Computed values

We ran r2SCAN meta-GGA on CoMo₅V₆ (#71) and found that its states at the Fermi level is 0.60 per eV per atom.
We ran r2SCAN meta-GGA on CaNaBr₃Cl₂ (#62) (remark: without LO-TO splitting) and found that its highest zone-center phonon frequency is 254 cm⁻¹.
When Ca₃AsCl₃ (#221) is calculated with r2SCAN+rVV10, the highest phonon frequency is 304 cm-1, the highest longitudinal phonon frequency at gamma is 304 cm-1, the mean phonon frequency is 156 cm-1, the Debye temperature of the mean phonon frequency is 299 K, the widest phonon gap is 18 cm-1 and the zero point energy is 29.0 meV/atom.
We ran r2SCAN meta-GGA on Hf11Ti35AlSi (Pm) and found that its density is 6.98 g/cm³, its energy above competing phases is 71 meV/atom, its cohesive energy is 5.06 eV/atom and its states at Fermi level is 0.89 per eV per atom.
We ran r2SCAN meta-GGA on magnesium sulfite (MgSO₃) (#14) and found that its electrons per atom (filled shells, S 3p) is 2.1, its band centre from the valence band top (filled shells, S 3p) is -5.26 eV, its electrons per atom (filled shells, O 2p) is 5.0 and its band centre from the valence band top (filled shells, O 2p) is -3.68 eV.
When BaAgAuGeSe4 (C2) is calculated with r2SCAN+rVV10, the elastic constant (C44) is 11.6 GPa, the elastic constant (C55) is 13.7 GPa, the elastic constant (C66) is 11.3 GPa, the elastic constant (C15) is -15.1 GPa, the elastic constant (C25) is -0.4 GPa and the elastic constant (C35) is -10.9 GPa.
When the Pd(Au) defect (next to 11 Au, 1 Pt and 1 Sr) in Au₁₁PtSr (#2) (1 of 22 replaced) is calculated with r2SCAN meta-GGA, the lattice constant a is 5.664 Å, the lattice constant b is 7.143 Å, the lattice constant c is 7.188 Å, the mean distance from the doped site to its 13 nearest neighbours is 3.049 Å and the change in volume per atom is -0.537 %.
We ran r2SCAN meta-GGA on Zn8(NH2)3(OH)2F11 (P1) and found that its electronic permittivity by r2SCAN is 2.42.
We ran r2SCAN+U on HfMnO₄ (#13) and found that its bulk over shear modulus is 2.11, its longitudinal sound speed is 5.91 km/s, its transverse sound speed is 3.19 km/s, its mean sound speed is 3.56 km/s, its Debye temperature is 488 K and its minimum lattice thermal conductivity is 1.4 W/(m K).
When Ba₇Ge₃N₂ (#65) is calculated with r2SCAN meta-GGA, the reflectance (450 nm) is 42 %, the reflectance (550 nm) is 42 %, the reflectance (633 nm) is 42 % and the reflectance (650 nm) is 42 %.
We ran r2SCAN with HSE06 band edges on the Be(Zn) defect in BeZn₄S₅ (#119) (site 4e, (x, y, z) = (0, 0, 0.2), μ limit with the lowest defect E_form) and found that its formation energy with Fermi level at valence band top (charge +2) is 1.01 eV and its formation energy with Fermi level at valence band top (charge 0) is 0.10 eV.
When Cr substituting for Sn in Sr2SnO4 (P42/ncm) (1 in 4) is calculated with r2SCAN meta-GGA, the net spin moment of the cell is 2 μB and the largest spin moment on one atom is 1.898 μB.
When CaGeSe₂ (#6) is calculated with r2SCAN+rVV10, the field gradient Vzz (Ca) is -0.38 ×10²¹ V/m², the field gradient's asymmetry (Ca) is 0.41, the quadrupole coupling size (Ca) is 0.372 MHz, the highest NQR line (Ca) is 0.078 MHz, the field gradient Vzz (Ge) is -2.75 ×10²¹ V/m² and the field gradient's asymmetry (Ge) is 0.20.
We ran r2SCAN meta-GGA on In₄AuPt₃Ba₂ (#115) and found that its states at the Fermi level is 0.49 per eV per atom.
When SnGaRh₄Mg₂ (#123) is calculated with r2SCAN meta-GGA, the states at the Fermi level is 0.19 per eV per atom.
When a-(ZnO)₀.₇₁₃(Ga₂O₃)₀.₀₉₈(SiO₂)₀.₁₃₈(In₂O₃)₀.₀₅₂ is calculated with r2SCAN with HSE06's shift (remark: a learned potential made the glass), the refractive index at 633 nm is 1.928.